Calculated properties

Crystal & Symmetry & Method & Remark & Net magnetic moment [μB per formula unit] \\
\hline
SnCo$_{4}$Ag & F$\bar{4}$3m & r2SCAN & another spin order may be lower & 7.59 \\
Nb3VSe8 & P-6m2 & r2SCAN+rVV10 & another spin order may be lower & 3.68 \\